The (011) surface of orthorhombic Ti5Fe3 in Immm was studied in r2SCAN meta-GGA, where its surface energy γ equals 2.2 J m⁻².
Within PET-OMAD-S+D3(BJ) (machine-learned potential), a sheet of tetragonal VPO5 in P4/nmm (2 monolayers) is found to have a cleavage energy Ecl of 0.5 J m⁻².
tetragonal Hf3Ge2 in P4/mbm ((001) in-plane biaxial strain of -1.2%) was studied in GGA-PBEsol, where its volume per atom equals 18 Å3/atom.
Within HSE06 hybrid DFT, the (0001) surface of rhombohedral BiSb3Te6 in R3m (outermost layer Te, subsurface Sb, Te and Bi, from the bulk band edges) is found to have a surface ionization potential of 4.8 eV.
Within r2SCAN meta-GGA, orthorhombic Sr6CaSn3N2 in Cmmm is found to have an electric field gradient Vzz at Ca of -8.19 ×10²¹ V/m², an asymmetry parameter η of the Ca EFG tensor of 0.03, a Ca quadrupolar coupling constant CQ (absolute value) of 8.08 MHz, a highest pure quadrupole resonance frequency of calcium of 1.73 MHz, an electric field gradient Vzz at N of 0.74 ×10²¹ V/m² and an asymmetry parameter η of the N EFG tensor of 0.32.
Within r2SCAN+rVV10, tetragonal Ag(XeF2)2(PF6) in I4/mcm is found to have a C11 of 41.0 GPa, a C12 of 30.8 GPa, a C13 of 34.1 GPa, a C33 of 59.4 GPa, a C44 of 21.4 GPa and a C66 of 22.1 GPa.
Within r2SCAN meta-GGA, orthorhombic Mn5Ga3 in Cmmm is found to have a mean atoms-in-molecules (AIM) charge on Mn of 0.25 e and a mean atoms-in-molecules (AIM) charge on Ga of -0.42 e.
hexagonal YbHgSn in P6_3mc ((0001) biaxial strain, ε∥ = +2%, ε⊥ = 0) was studied in GGA-PBEsol, where its lowest q = 0 optical phonon frequency ν_opt (minus sign if imaginary) equals 48.43 cm^-1.
Within r2SCAN meta-GGA, AuInS in P21/c is found to have a conduction-band effective mass of 0.38 m0.
Within r2SCAN meta-GGA, Mg2Bi in I4/mmm is found to have a heat of formation of -0.2 eV atom⁻¹.
monoclinic Pb2O3(10-1) covered by orthorhombic LaInO3(100) was studied in r2SCAN+rVV10 with HSE06 band edges, where its valence-band edge of the film above that of the substrate equals -0.448 eV and its conduction-band edge of the film above that of the substrate equals 1.91 eV.
amorphous germanium-tellurium-selenium (20 at.% Ge, 58 at.% Te and 22 at.% Se) was studied in r2SCAN+rVV10 (remark: a learned potential made the glass), where its harmonic lattice specific heat CV at 500 K equals 0.232 J g⁻¹ K⁻¹ and its harmonic lattice specific heat CV at 600 K equals 0.233 J g⁻¹ K⁻¹.